Computed values

According to r²SCAN, YInN2 (yttrium indium nitride) (Pmma) has a cell volume of 127.4 Å³ and a number of formula units Z of 2.
According to r²SCAN, RbLuW2O8 (rubidium lutetium tungsten oxide) (P-3m1) has a cell volume (12 atoms) of 235.6 Å³.
According to r²SCAN, BiCuS (bismuth copper sulfide) (P1) has a cell volume of 143.4 Å³ and a number of formula units Z of 2.
According to r²SCAN, SiGe (R-3m) has a cell volume (hexagonal axes) of 257.0 Å³ and a number of formula units Z of 6.
At the MACE-MPA-0 (machine-learned potential) level, Ti4N3O (Cmmm) shows a cell volume of 155.1 Å³ and a number of atoms in the cell of 16.
At the r2SCAN+rVV10 level, RbSiN2H (Pca21) shows a cell volume (20 atoms) of 251.4 Å³.
At the r²SCAN level, Cs2AlAs3O12 (R-3m) shows a cell volume (hexagonal axes, Z = 3) of 687.4 Å³.
At the PBE level, ZrSi3O8 (P2/m) shows a cell volume (12 atoms) of 110.8 Å³ and a volume per atom of 9.232 Å³.
At the r²SCAN level, Al3GaPAs2Sb (P1) shows a cell volume (8 atoms) of 189.6 Å³.
At the LDA level, Ru2Si (ruthenium silicide) (Fm-3m) shows a cell volume (12 atoms) of 169.3 Å³.
According to r²SCAN, the Y-Pd-Sn compound Y2Pd2Sn (C2/c) has a cell volume (Z = 4) of 437.6 Å³.
At the PBEsol level, Fr2KInH2F4 (I4/mmm) shows a cell volume (20 atoms) of 396.2 Å³.
At the PBEsol level, BaAuSi (barium gold silicide) (P6_3/mmc) shows a cell volume of 157.5 Å³ and a number of atoms in the cell of 6.
At the r2SCAN+D3(BJ)-ATM level, BiSeCl (Cmc2_1) shows a cell volume (12 atoms) of 360.1 Å³ and a volume per atom of 30.01 Å³.
According to r²SCAN, NaAuSb (sodium gold antimonide) (Pmmn) has a cell volume of 303.7 Å³ and a number of formula units Z of 4.
At the HSE06 level, Sn2HgZn3Te6 (tin mercury zinc telluride) (P3m1) shows a cell volume of 415.9 Å³ and a number of formula units Z of 1.